DFT results

BN (Fmm2) by r²SCAN+rVV10 => volume of the unit cell (8 atoms) 71.07 Å³
CdCo₃O₄ (Pm) by PET-OMat-S (machine-learned potential) (remark: not the ground state) => volume of the unit cell (Z = 1) 107.0 Å³